Calculations on Mg incorporated on the Sc sublattice in cubic Y3ScO6 in Ia-3 with the study of a defect in DD-RSH-CAM (with r2SCAN's lattice and size correction) yield a DD-RSH-CAM donor ionization energy of 4.86 eV, an E_A − E_VBM of the defect (DD-RSH-CAM) of 1.90 eV and a deepest defect level from the nearest band edge (DD-RSH-CAM) of 1.90 eV.